Calculated properties

Calculations on Rb<sub>2</sub>NaAl<sub>3</sub>F<sub>12</sub> (R-3m, no. 166) with r2SCAN yield a cell volume (hexagonal axes) of 748.4 Å³ and a number of atoms in the cell of 54.
With PET-OMAD-S (machine-learned potential), we obtain for Ti<sub>3</sub>NbSi<sub>4</sub> (Pmmm, no. 47) a cell volume (Z = 1) of 116.4 Å³.
With r2SCAN, we obtain for Rb2AgAuTe2 (P-6m2) a volume of the unit cell (Z = 1) of 205.2 Å³.
Calculations on RbCrCl<sub>3</sub> (Pm-3m, no. 221) with r2SCAN yield a unit cell volume of 123.0 Å³ and a number of formula units Z of 1.
With r²SCAN+U+rVV10, we obtain for TlCoCrCl<sub>6</sub> (C2, no. 5) a unit cell volume (18 atoms) of 470.5 Å³.
With SevenNet-0 (machine-learned potential), we obtain for hcp palladium (P6<sub>3</sub>/mmc, no. 194) a unit cell volume of 30.94 Å³ and a number of atoms in the cell of 2.
Calculations on AlGa<sub>3</sub>P<sub>4</sub> (P3m1, no. 156) with HSE06 yield a volume of the unit cell of 163.5 Å³, a number of atoms in the cell of 8 and a volume per atom of 20.44 Å³.
With r2SCAN, we obtain for trinickel diarsenide (Ni<sub>3</sub>As<sub>2</sub>) (Ibam, no. 72) a volume of the conventional unit cell (Z = 4) of 264.0 Å³.
Calculations on 2H-tin disulfide with MS2 yield a unit cell volume (Z = 1) of 76.14 Å³.
Calculations on WMoTe<sub>2</sub>Se<sub>2</sub> (P-6m2, no. 187) with HSE06+D3 yield a unit cell volume of 125.1 Å³ and a number of formula units Z of 1.
With BEEF-vdW, we obtain for LaPt<sub>2</sub>Ga (P6<sub>3</sub>/mmc, no. 194) a volume of the unit cell (Z = 2) of 170.6 Å³ and a volume per atom of 21.32 Å³.
Calculations on In<sub>4</sub>BP<sub>3</sub>Sb<sub>2</sub> (Cm, no. 8) with PBEsol yield a cell volume V (20 atoms) of 504.3 Å³ and a volume per atom of 25.22 Å³.
Calculations on SiPtO<sub>4</sub> (P2/m, no. 10) with r2SCAN (remark: doubtful) yield a cell volume V of 56.17 Å³ and a number of atoms in the cell of 6.
With PBE, we obtain for MoRe (Pm-3m, no. 221) a volume of the unit cell (Z = 1) of 30.82 Å³.
With PET-OMAD-S (machine-learned potential), we obtain for In<sub>2</sub>Al<sub>2</sub>N<sub>3</sub>As (C2, no. 5) a conventional cell volume of 242.8 Å³ and a number of formula units Z of 2.
Calculations on Sc<sub>7</sub>In<sub>8</sub>NbF<sub>48</sub> (R-3, no. 148) with PBE0 yield a unit-cell volume (hexagonal axes) of 3245 Å³ and a number of atoms in the cell of 192.
With rigid-ion Morse (force field), we obtain for GeZrO<sub>4</sub> (Cmmm, no. 65) a cell volume (12 atoms) of 132.7 Å³.
Calculations on Li<sub>2</sub>LaTa<sub>2</sub>O<sub>7</sub> (I4/mmm, no. 139) with r2SCAN yield a unit cell volume (Z = 2) of 287.5 Å³ and a volume per atom of 11.98 Å³.
With rVV10, we obtain for C<sub>5</sub>N<sub>4</sub> (R3c, no. 161) a unit cell volume (hexagonal axes) of 754.9 Å³ and a number of formula units Z of 6.
Calculations on Ba<sub>3</sub>MoOSe<sub>4</sub> (Cm, no. 8) with r2SCAN yield a unit-cell volume of 1029 Å³ and a number of formula units Z of 4.
Calculations on Au8SnS6 (Pna21) with r2SCAN yield a volume of the unit cell (60 atoms) of 1483 Å³ and a volume per atom of 24.72 Å³.
Calculations on NASICON-type RbTi<sub>2</sub>(PO<sub>4</sub>)<sub>3</sub> with PBE+D3 yield a unit cell volume (hexagonal axes) of 1441 Å³, a number of atoms in the cell of 108 and a volume per atom of 13.34 Å³.
With PBEsol, we obtain for chalcopyrite magnesium silicon phosphide a conventional cell volume (Z = 4) of 331.4 Å³.
With PBEsol, we obtain for Sn<sub>2</sub>C (I-4m2, no. 119) a cell volume V of 257.8 Å³ and a number of formula units Z of 4.